Task: estimate the DFT-r2SCAN result for the (100) surface of Pd3Ag2S (P4132).
Answer: Ead (intact H2, r2SCAN) -0.61 eV